Crystal & Symmetry & Functional & V$_{zz}$(Sr) [×10²¹ V/m²] & Quadrupole asymmetry parameter for strontium & Sr quadrupolar coupling constant C$_Q$ (absolute value) [MHz] & Frequency of the uppermost Sr NQR line [MHz] & V$_{zz}$(La) [×10²¹ V/m²] & Quadrupole asymmetry parameter for lanthanum \\
\hline
SrLa$_2$Ir & #166 & r2SCAN meta-GGA & -1.00 & 0.00 & 7.34 & 1.22 & 1.68 & 0.00 \\